First-principles data

Formula	Symmetry	Functional	abs(m_spin) on Gd (SOC) [Bohr magnetons]
GdTe₂	P4/nmm	r2SCAN+rVV10	7.02